Computed values

Compound, Space group, Method, Remark, Net magnetic moment per formula unit [μB]
NaPr9Si6O24S2, "P3, no. 143", r2SCAN, 4f moments left out, 0.00
Mg2HgS3, "Cmc2_1, no. 36", r2SCAN, -, 0.00
MnCo3Te2Se2, "Cmm2, no. 35", PBEsol, another spin order may be lower, 1.90
BiCdO2I, "I4mm, no. 107", r2SCAN+rVV10, -, 0.00
C6H12CuN2O8, "P-1, no. 2", HSE06+D3(BJ), -, 1.00
Co6NiRh, "Fm-3m, no. 225", r2SCAN, -, 13.06
MnSnGeO6, "Pna2_1, no. 33", r2SCAN+U, -, 0.00
YNiSi2, Cmcm, r2SCAN, -, 0.00
MnCo2Ni5, "Cmmm, no. 65", LDA (VWN), another spin order may be lower, 8.65
SrCaBe4Si4, "P4/mmm, no. 123", r2SCAN, -, 0.00
Ti4Pd3Au, "Pm, no. 6", PBEsol, another spin order may be lower, 0.64
Cr2CuAs2, "P2_1/m, no. 11", r2SCAN+rVV10, the magnetic order is undecided, 1.52
NiPd2Cu, P4/mmm, PBEsol, -, 0.98
BaSrSbVO6, "Pm, no. 6", revPBE, another spin order may be lower, 0.70
Li2HfPt2Ag, P4/mmm, PBEsol, -, 0.00
PaScOs2, Fm-3m, r2SCAN, -, 0.00
CoPt4Cu3, "I4/mmm, no. 139", r2SCAN, -, 0.00
Ca4Al6O12S, I-43m, r2SCAN+rVV10, -, 0.00
Ba3Ag2AuP3, "Cmcm, no. 63", r2SCAN+rVV10, -, 0.00
Nb3Co3AlSnSb, "Cm, no. 8", r2SCAN, -, 0.00
Mg2Ni2Nb2O9, "P-3c1, no. 165", r2SCAN, -, 0.00
SrCu2B2O6, "I4/mcm, no. 140", HSE06, not the ground state; doubtful, 2.00
Ag2CrGaF8, "Cmmm, no. 65", r2SCAN+rVV10, -, 3.0
Sr3CaAu, "Cm, no. 8", r2SCAN, the magnetic order is undecided, 0.2